DFT results

Y₆CuTe₂ (space group No. 189) by r2SCAN+rVV10 -> volume per atom 26.8 A^3/atom
Na₅CuO₂Te (space group No. 123), +1.2% shear strain between [100] and [001] by DD-r2SCANH -> calculated lowest direct bandgap 3.823 eV
Sr₅Bi₂Te₂S₆ (space group No. 164), at 300 K by r2SCAN+rVV10 -> v_median of heat carriers along the axis of largest κ 1.3 km/s, median τ of heat-carrying phonons along the κ_max direction 12 ps
WMnFe4 (space group F-43m) by r²SCAN -> ⟨V_Bader⟩(W) 17.3 Å3, ⟨V_Bader⟩(Mn) 11.7 Å3, ⟨V_Bader⟩(Fe) 11.7 Å3
Ni₄Cu₃Al (space group No. 25), neutral Ni-on-Cu antisite (site 2 of 3), 32-atom cell, from the pure elements by MACE-MPA-0 (machine-learned potential) -> formation enthalpy -0.29 eV
Ti₅CuBi₃ (space group No. 193) by r²SCAN -> wavelength of the dip in R(λ) 420 nm, dip reflectance 40 %
ordered CuInSe₁.₅S₀.₅ (space group No. 5), vacancy on the In sublattice, in the growth that favours it most by r2SCAN with HSE06 band edges (remark: further charges may be stable) -> ΔHf (EF = E_VBM + Eg/2) 1.93 eV
Ag₂CdGeTe₄ (space group No. 82) by r2SCAN and r2SCAN+rVV10 -> max. polar LO freq. 221 1/cm
ordered Sr₀.₈Ca₀.₂O (space group No. 87), at 300 K by r²SCAN -> cubic-to-harmonic force ratio in percent at classical thermal displacements 15, four-phonon share of heat-carrying phonon scattering in per cent 10, tunnelling contribution as a percentage of thermal conductivity 6
Ag2BeSiSe4 (space group I-4), Si on Se's site by r2SCAN with HSE06 band edges (remark: further charges may be stable) -> emission FWHM at 300 K for hole capture in charge state -1 0.24 eV
Hg₂TeF₅ (space group No. 42) by r²SCAN -> photon-energy span of the optically clear window above the lowest-lying plasmon mode 1.87 eV, width of the spectral range with hyperbolic behavior 2.85 eV, C* (CIE L*C*h) 2, L* 68, color coordinate a* 0.00, b* 2
Sr2MgSbAs (space group Cmc21), electrons by HSE06 + spin-orbit coupling -> thermopower S with 1e+18 carriers/cm³ at 300 K -406 μV/K, thermopower S with 1e+19 carriers/cm³ at 300 K -219 μV/K, thermopower S with 1e+20 carriers/cm³ at 300 K -79 μV/K, thermopower S with 1e+21 carriers/cm³ at 300 K -31 μV/K